{"compound": "TaHf3N4", "space_group": "Pmm2", "system": "[100] axis strained by +2.25%, remaining dimensions unchanged", "method": "HSE06 hybrid DFT", "calculated band gap [eV]": 0.00}
{"compound": "Rh2K3", "space_group": "P4/nmm", "method": "r2SCAN meta-GGA", "magnetic moment [μB per atom]": 0.00}
{"compound": "C12H10Cu3N36O2", "space_group": "P-1", "method": "r2SCAN+rVV10", "mean field temperature [K]": 27, "Curie Weiss temperature [K]": -36}
{"compound": "NiSO4", "space_group": "Cmcm", "method": "PBE0", "calculated least direct gap [eV]": 6.03}
{"compound": "Bi4GeS7", "space_group": "P-3m1", "method": "r2SCAN+rVV10", "bulk modulus [GPa]": 38}
{"compound": "Sn4RuSc", "space_group": "I4/mcm", "method": "r2SCAN meta-GGA", "electrons per atom (filled shells, Sc 3d)": 1.9, "band centre from the Fermi level (filled shells, Sc 3d) [eV]": -2.25, "electrons per atom (filled shells, Ru 4d)": 7.5, "band centre from the Fermi level (filled shells, Ru 4d) [eV]": -2.60, "electrons per atom (filled shells, Sn 5s)": 1.5, "band centre from the Fermi level (filled shells, Sn 5s) [eV]": -7.47}
{"compound": "Ca2MnS3", "space_group": "Pnma", "method": "r2SCAN meta-GGA", "hole mass (along b) [m_e]": 6.2, "hole mass (along a) [m_e]": 6.7, "hole mass (along c) [m_e]": 11}
{"compound": "NOAsF6", "space_group": "R3", "method": "r2SCAN+rVV10", "bulk modulus [GPa]": 18}
{"compound": "Al4In2As5Sb", "space_group": "P3m1", "system": "(0001) in-plane biaxial strain of +0.5%", "method": "r2SCAN meta-GGA", "electron effective mass [electron masses]": 0.10}
{"compound": "SnCoHf", "space_group": "P-62m", "method": "r2SCAN meta-GGA", "field gradient Vzz (Hf) [×10²¹ V/m²]": 8.81, "field gradient's asymmetry (Hf)": 0.65, "quadrupole coupling size (Hf) [MHz]": 718, "highest NQR line (Hf) [MHz]": 147, "field gradient Vzz (Sn) [×10²¹ V/m²]": -4.36, "field gradient's asymmetry (Sn)": 0.50}
{"compound": "ZnMg4SSe4", "space_group": "P1", "system": "[001] axis strained by -3%, remaining dimensions unchanged", "method": "r2SCAN meta-GGA", "electron effective mass [electron masses]": 0.21}
{"compound": "clinobarylite (Be2BaSi2O7)", "method": "r2SCAN meta-GGA", "rms displacement at 298 K (Ba, a) [Å]": 0.102, "rms displacement at 298 K (Ba, b) [Å]": 0.090, "rms displacement at 298 K (Ba, c) [Å]": 0.083, "rms displacement at 298 K (Be, a) [Å]": 0.073, "rms displacement at 298 K (Be, b) [Å]": 0.075, "rms displacement at 298 K (Be, c) [Å]": 0.073}